Computed values

Formula  Space group  System  Theory  Result
Ni0.75Mn0.25TiO3  R-3  random substitutional alloy  r2SCAN+U  average nickel–oxygen nearest-neighbour (NN) separation 2.09 Å; average manganese–oxygen nearest-neighbour (NN) separation 2.16 Å
Sr2.238Ca0.762SnO  Pm-3m  random substitutional alloy  r2SCAN+rVV10  average strontium–oxygen nearest-neighbour (NN) separation 2.55 Å; average calcium–oxygen nearest-neighbour (NN) separation 2.44 Å
Sb0.5Bi0.5Te  P-3m1  random substitutional alloy  r2SCAN+rVV10  average NN distance d(Sb–Sb) 2.90 Å; average antimony–bismuth nearest-neighbour (NN) separation 2.98 Å; average antimony–tellurium nearest-neighbour (NN) separation 3.10 Å; average NN distance d(Bi–Bi) 3.05 Å; average bismuth–tellurium nearest-neighbour (NN) separation 3.15 Å
Ag0.625Cu0.375InSe2  I-42d  random substitutional alloy  r2SCAN+rVV10  average silver–selenium nearest-neighbour (NN) separation 2.63 Å; average copper–selenium nearest-neighbour (NN) separation 2.42 Å